Computed values

At the HSE12 level, the (110) surface of Y4ScCu5 in P4/mmm (4.8 Å film) shows a theoretical E_gap of 0.00 eV. At the DFT-r2SCAN level, Sr2CaO3 in P-3m1 shows a theoretical E_gap of 3.85 eV. At the DFT-r2SCAN level, trigonal Nb₃Mn₇FeIn in P3m1, #156 shows a theoretical E_gap of 0.00 eV. At the DFT-HSE06 level, K2CeMgSe4 in P2/m shows a theoretical E_gap of 1.87 eV. At the HSE06+D3(BJ) level, tetragonal Bi₄Sn₃O₁₂ in I4/mmm, #139 shows a theoretical E_gap of 2.88 eV. At the DFT-HSE06 level, trigonal Ba₂YMn₂F₁₁ in P3₂, #145 shows a theoretical E_gap of 5.27 eV. At the DFT-r2SCAN level, monoclinic Ba₂AgAl₂ in C2/c, #15 shows a theoretical E_gap of 0.00 eV. At the HISS level, orthorhombic Co₂InAg₃Ru₄ in Amm2, #38 shows a theoretical E_gap of 0.00 eV.